ordered Ga$_{0.5}$Al$_{0.5}$As (P3m1); PET-OMat-S (machine-learned potential); volume of the unit cell: 94.68 Å³; number of atoms in the cell: 4; volume per atom: 23.67 Å³
C$_{2}$H$_{6}$IAs (Pbca); optB88-vdW; volume of the unit cell (Z = 8): 1130 Å³
B$_{3}$Ba$_{5}$FO$_{9}$ (Pnma); SCAN; volume of the unit cell: 1157 Å³; number of atoms in the cell: 72; volume per atom: 16.07 Å³
Si2Te3S (C2); GGA-PBEsol; volume of the unit cell: 357.8 Å³; number of formula units Z: 2
BaPt$_{2}$ScZn (I$\bar{4}$m2); r²SCAN; volume of the unit cell: 222.8 Å³; number of atoms in the cell: 10; volume per atom: 22.28 Å³
H$_{6}$I$_{2}$N$_{2}$Ni (C2); r2SCAN+rVV10; volume of the unit cell: 350.2 Å³; number of atoms in the cell: 22
Ag$_{3}$Br$_{2}$Cl$_{3}$ (Cm); r2SCAN+rVV10; volume of the unit cell: 825.3 Å³; number of formula units Z: 4; volume per atom: 25.79 Å³
P$_{10}$PbSi$_{7}$ (P1); r²SCAN; volume of the unit cell: 370.3 Å³; number of atoms in the cell: 18
Al$_{3}$BaMg (I$\bar{4}$m2); HSE; volume of the unit cell: 250.5 Å³; number of atoms in the cell: 10
H$_{2}$NaO$_{2}$Rb (Pm); SevenNet-l3i5+D3(BJ) (machine-learned potential); volume of the unit cell: 94.91 Å³; number of formula units Z: 1
PtZnSi (F-43m); r²SCAN; volume of the unit cell (12 atoms): 195.5 Å³
Cl$_{3}$HgRb (Pm$\bar{3}$m); r²SCAN; volume of the unit cell (5 atoms): 147.8 Å³
HfO$_{8}$Si$_{2}$Sn (Immm); PBE+U; volume of the unit cell (24 atoms): 250.9 Å³
ClCuHgP (I4$_{1}$/amd); r2SCAN+rVV10; volume of the unit cell: 1609 Å³; number of formula units Z: 16
ordered Ca$_{3}$AsCl$_{1.5}$Br$_{1.5}$ (Pmmm); SevenNet-0 (machine-learned potential); volume of the unit cell (14 atoms): 404.3 Å³
La$_{5}$Mg (C2/m); r²SCAN; volume of the unit cell: 434.6 Å³; number of formula units Z: 2